Q: What does r2SCAN meta-GGA give for tetragonal FeRh9Ir2 in P4/mmm?
A: The average volume per atom is 13.7 Å³/atom.

Task: estimate the r2SCAN meta-GGA result for rhombohedral V5Al2C3 in R-3m.
Answer: rms displacement of V along c at 298 K 0.051 Å, root mean square atomic displacement (V, ⊥ c, 298 K) 0.051 Å, rms displacement of Al along c at 298 K 0.060 Å, root mean square atomic displacement (Al, ⊥ c, 298 K) 0.076 Å, rms displacement of C along c at 298 K 0.061 Å and root mean square atomic displacement (C, ⊥ c, 298 K) 0.056 Å

Task: estimate the r2SCAN meta-GGA result for orthorhombic Nd2Co3Ge5 in Ibam.
Answer: ρλ along the worst axis 24.5 ×10⁻¹⁶ Ω m² and current spin polarisation P 22 %

Q: What does r2SCAN meta-GGA give for monoclinic MgAgGa3 in P2_1/m?
A: The reflectivity at 450 nm is 76 %, the reflectivity at 550 nm is 74 %, the reflectivity at 633 nm is 75 % and the reflectivity at 650 nm is 75 %.

Task: estimate the r2SCAN+rVV10 and r2SCAN result for chalcopyrite AgAlTe2.
Answer: longitudinal e_max 0.10 C/m2, effective d33 along the optimum direction 2.2 pC/N, highest shear-mode piezoelectric charge coefficient 5.6 pC/N, magnitude of dh 0.0 pC/N, max. longitudinal piezo voltage constant g 26.2 mV m/N and maximum thickness-mode electromechanical coupling coefficient k_t² 0.2 %

Task: estimate the r2SCAN+rVV10 shifted to the HSE06 gap result for Mn3PS8 in R-3m.
Answer: n(E ⊥ c) at 589 nm 3.19 and RI at 589 nm (along c) 3.58

Q: What does r2SCAN+U give for monoclinic Nd2CoPtO6 in P2_1/c (600 K)?
A: The phononic part of the thermal conductivity for heat flow along the crystallographic a axis is 2.8 W/m-K, the lattice thermal conductivity κl in the b direction is 2.6 W/m-K and the lattice thermal conductivity along the c axis is 3.2 W/m-K.

Task: estimate the r2SCAN + spin-orbit coupling result for ZnTiO3 in Cmc21.
Answer: energy separation of the spin-split valence bands 0.00 meV and spin splitting of the conduction band 0.00 meV

Q: What does r2SCAN meta-GGA give for a neutral Rb vacancy (V_Rb) in tetragonal ordered Cs0.5Rb0.5NaSe in P4mm (periodic cell with 24 atoms)?
A: The net magnetic moment of the simulation cell (spin only) is 0.997 μ_B and the maximum site-projected spin moment is 0.190 μ_B.

Task: estimate the r2SCAN meta-GGA result for rhombohedral Sm6WO12 in R-3.
Answer: hole eff. mass (ab plane) 2.6 mₑ and hole effective mass along the c axis 9.1 mₑ

Q: What does r2SCAN meta-GGA give for PrRhO3 in Pnma (at 300 K)?
A: The κL is 7.3 W/m-K, the lattice thermal conductivity κ_pure of isotopically pure material is 7.3 W/m-K, the κ_lat (grain size 100 nm) is 5.0 W/m-K, the lattice contribution to the thermal diffusivity is 2.7 mm²/s, the CV per unit volume is 2.66 MJ/(m³ K) and the anharmonic phonon line width in % of frequency (heat-capacity-weighted average) is 1.8.

Task: estimate the DFT (PBEsol) result for NaMnSe2 in I-4m2 (remark: without LO-TO splitting).
Answer: maximum zone-center phonon frequency (no LO-TO splitting) 276 cm^-1

Q: What does r2SCAN meta-GGA give for ZrPtGe in F-43m?
A: The longitudinal e_max is 0.50 C/m2, the effective d33 along the optimum direction is 3.1 pC/N, the highest shear-mode piezoelectric charge coefficient is 5.4 pC/N, the magnitude of dh is 0.0 pC/N, the max. longitudinal piezo voltage constant g is 17.8 mV m/N and the maximum thickness-mode electromechanical coupling coefficient k_t² is 0.5 %.

Q: What does r2SCAN meta-GGA give for MoZr/amorphous SiO2 (remark: a learned potential made the glass)?
A: The gate electrode EWF is 3.58 eV, the work function of the metal surface exposed by separating the interface is 3.33 eV and the unrelaxed work of separation is 2.29 J/m2.

Q: What does r2SCAN meta-GGA give for tetragonal Ca2Ir3PtSn4 in P-4m2?
A: The electric field gradient Vzz at Ca is 1.43 ×10²¹ V/m², the EFG asymmetry parameter η at the Ca site is 0.15, the size of the Ca NMR quadrupolar coupling CQ is 1.41 MHz and the position of the highest-frequency peak in the calcium NQR spectrum is 0.302 MHz.

Task: estimate the DFT-LDA result for the orthorhombic ordered PbSe0.75Te0.25 (100) surface in Imm2 (film thickness 9.3 Å) (remark: doubtful: it includes the strain energy of another functional's geometry).
Answer: surface energy γ 0.30 J/m2